At the PBEsol level, Ta2Fe3Ni4 (space group #12) shows an average distance from the Ta site to its 12 nearest neighbors of 2.577 Å.